vdW-DF2 gives AlB2-type ScB2 a unit cell volume of 30.95 Å³ and a number of formula units Z of 1. r²SCAN+rVV10 predicts that ordered CuSe0.5S1.5 (R-3) has a unit cell volume (hexagonal axes) of 601.9 Å³ and a number of atoms in the cell of 36. SOGGA gives MgAgHg2Te4 (Ama2) a unit cell volume of 1043 Å³ and a number of atoms in the cell of 32. r²SCAN+rVV10 gives RhTeCl (P-3m1) a unit cell volume (Z = 2) of 139.8 Å³. PET-OMat-S (machine-learned potential) gives RbCr5S8 (C2/m) a unit cell volume of 537.0 Å³ and a number of atoms in the cell of 28. r²SCAN+rVV10 predicts that Ba4SbPO (I4mm) has a unit cell volume of 475.6 Å³ and a number of formula units Z of 2. GGA-PBEsol gives Cu2Ga6As3PTe4 (Fmm2) a unit cell volume of 1559 Å³ and a number of formula units Z of 4. SevenNet-l3i5 (machine-learned potential) predicts that Sr2AuO2I (R-3m) has a unit cell volume (hexagonal axes) of 456.9 Å³ and a number of atoms in the cell of 18. PET-OMat-S (machine-learned potential) predicts that In2GaN3 (Cmc21) has a unit cell volume of 348.8 Å³ and a number of formula units Z of 4. GGA-PBE gives GaIn3N4 (Pm) a unit cell volume of 119.5 Å³ and a number of formula units Z of 1. r²SCAN gives rock-salt HgS (Fm-3m) a unit cell volume (Z = 4) of 168.2 Å³. vdW-DF-cx predicts that LaYAg2W4O16 (C2) has a unit cell volume (48 atoms) of 631.8 Å³. HSE gives In18Mo2O30(SO6) (P-3) a unit cell volume of 682.3 Å³ and a number of atoms in the cell of 57. vdW-DF-cx gives TaSi2 (Cmcm) a unit cell volume of 179.2 Å³ and a number of atoms in the cell of 12. DFT-LDA gives PtCuAl2 (P4/mmm) a unit cell volume of 53.47 Å³ and a number of formula units Z of 1. SevenNet-0 (machine-learned potential) gives SnSiO4 (P-421m) a unit cell volume of 122.1 Å³, a number of formula units Z of 2 and a volume per atom of 10.17 Å³. r²SCAN+rVV10 gives Hf4ON4 (Cm) a unit cell volume (Z = 2) of 225.5 Å³. GGA-PBEsol predicts that RbSbO2 (C2/c) has a unit cell volume of 331.5 Å³ and a number of atoms in the cell of 16. MACE-MPA-0 (machine-learned potential) predicts that Hg2CdTe3 (P3m1) has a unit cell volume of 221.7 Å³ and a number of formula units Z of 1. r²SCAN gives FeZr2S4 (Cm) a unit cell volume (Z = 2) of 278.9 Å³ and a volume per atom of 19.92 Å³. LAK gives Si (P63/mmc) a unit cell volume (4 atoms) of 53.60 Å³. r²SCAN gives Ge6Si3C (I-4m2) a unit cell volume of 392.1 Å³, a number of formula units Z of 2 and a volume per atom of 19.61 Å³. PET-OMat-S (machine-learned potential) predicts that FeSbO4 (C2) has a unit cell volume (12 atoms) of 261.6 Å³. r²SCAN gives Sc3SnN (Pm-3m) a unit cell volume of 87.85 Å³ and a number of formula units Z of 1.